Calculated properties

* HgAl2Se2 in R-3m, no. 166: LDA (remark: doubtful: it relaxed to a cell whose proportions differ from the given one's by over 8%) formation energy per atom -0.45 eV atom⁻¹
* PbClF(001) deposited on Te(10-10): r2SCAN+rVV10 with HSE06 band edges valence band step from the substrate to the film -3.25 eV, conduction band step from the substrate to the film 0.622 eV